Calculated properties

[r2SCAN meta-GGA] GeScBiTe4 (space group I-4m2): unit-cell volume (Z = 2) = 445.5 Å³
[r2SCAN meta-GGA] delafossite CuGaO2 (space group R-3m): unit cell volume (hexagonal axes, 12 atoms) = 130.7 Å³, volume per atom = 10.89 Å³
[PET-MAD-S 1.6 (machine-learned potential)] Sb₂O₃ (antimony trioxide) (space group P4₂/mcm): conventional cell volume = 147.2 Å³, number of atoms in the cell = 10
[r2SCAN meta-GGA] Nb3Ag (space group Fm-3m): unit-cell volume = 285.1 Å³, number of formula units Z = 4, volume per atom = 17.82 Å³
[optPBE-vdW] Mg2Cd2SeTe3 (space group Fmm2): cell volume = 1076 Å³, number of formula units Z = 4
[PW91] Co₃NiGeSi₃ (space group Pm): conventional cell volume (Z = 1) = 98.96 Å³, volume per atom = 12.37 Å³
[MACE-MPA-0 (machine-learned potential)] PdAuBi₈ (space group C222): cell volume (20 atoms) = 592.3 Å³
[r2SCAN meta-GGA] Sr₄P₃ (space group I4̄3d): cell volume = 794.1 Å³, number of formula units Z = 4
[HSE06 hybrid DFT] YbWF₆ (space group Fm3̄m): cell volume (Z = 4) = 622.6 Å³, volume per atom = 19.46 Å³
[r²SCAN+rVV10] Pb8Te (space group I4/mmm): volume of the conventional unit cell (Z = 2) = 548.6 Å³
[DFT (PBEsol)] PdSe2 (space group Pa-3): cell volume (12 atoms) = 233.0 Å³
[DFT (PBE)] ScCo₂ (space group Fd3̄m) (remark: doubtful): conventional cell volume (Z = 8) = 327.4 Å³, volume per atom = 13.64 Å³
[r2SCAN meta-GGA] InAlW₂O₈ (space group P3̄m1): unit cell volume = 196.0 Å³, number of formula units Z = 1, volume per atom = 16.33 Å³
[r2SCAN meta-GGA] Li₅Ni₆Cu₉ (space group R3̄m): unit cell volume (hexagonal axes) = 675.0 Å³, number of formula units Z = 3
[r²SCAN+rVV10] Ca2Ga2SiO6(OH)2 (space group I-42m): unit cell volume (Z = 4) = 703.2 Å³, volume per atom = 11.72 Å³
[mBEEF] NbPd (space group P4/mmm): unit cell volume = 31.52 Å³, number of formula units Z = 1
[PBE+D3(BJ)] Re2WMoTe8 (space group Pm): unit cell volume (12 atoms) = 293.2 Å³, volume per atom = 24.43 Å³
[r2SCAN meta-GGA] Cu2CdGe3S8 (space group C2): unit cell volume (Z = 2) = 600.6 Å³
[HSE06 hybrid DFT] KNaTiF₆ (space group P312): cell volume V (9 atoms) = 152.4 Å³
[HSE06+D3] CSe₂ (carbon diselenide) (space group P4₂/mnm): volume of the unit cell = 214.0 Å³, number of atoms in the cell = 6
[rev-vdW-DF2] Nb3SI3Br4 (space group P3m1): cell volume V (11 atoms) = 304.8 Å³
[PET-OMAD-S (machine-learned potential)] ScAg2Sb (space group P4/mmm): unit-cell volume = 77.74 Å³, number of atoms in the cell = 4
[HSEsol] Cs₁₆KCu₁₅Se₁₆ (space group C2/m): unit cell volume (Z = 2) = 3211 Å³
[r2SCAN meta-GGA] ZrRhAs (space group F4̄3m): conventional cell volume (12 atoms) = 223.9 Å³
[SevenNet-l3i5 (machine-learned potential)] TiGe2S2O4 (space group P1): unit-cell volume (Z = 1) = 168.1 Å³
[r²SCAN+U+rVV10] brownmillerite-type Sr₂Co₂O₅ (space group Ima2): unit-cell volume = 466.2 Å³, number of atoms in the cell = 36, volume per atom = 12.95 Å³
[DFT (PBE)] Ti₂AlN (space group P6₃/mmc): volume of the conventional unit cell = 106.0 Å³, number of atoms in the cell = 8, volume per atom = 13.24 Å³
[r2SCAN meta-GGA] TiMnCo3Sn2 (space group R-3m): unit cell volume (hexagonal axes, 42 atoms) = 633.8 Å³
[DFT (PBE)] ZnSnO₃ (zinc metastannate) (space group Cm): conventional cell volume (20 atoms) = 255.5 Å³
[HSE06 hybrid DFT] Na2SeO4 (space group Cmcm): unit cell volume = 393.1 Å³, number of formula units Z = 4
[r²SCAN+SOC] Ta₃Ir₄Cu (space group Pmmm): volume of the conventional unit cell (8 atoms) = 121.3 Å³
[MACE-MPA-0 (machine-learned potential)] Lu₂Si₄TaNbO₁₆ (space group P4̄m2): volume of the unit cell = 266.9 Å³, number of atoms in the cell = 24